Computed values

crystal; symmetry; functional; DOS at EF [per eV per atom]
In3IrRh2Y3; P-62m; DFT (r2SCAN); 0.59